cubic VCoIrAl [F-43m] / r²SCAN / energy above hull: 0.0 meV/atom / cohesive energy: 5.70 eV/atom / states at Fermi level: 0.25 per eV per atom / unenhanced Sommerfeld coefficient: 2.36 mJ/(mol K²) / density: 10.56 g/cm³ / formation energy with spin-orbit coupling: -0.665 eV/atom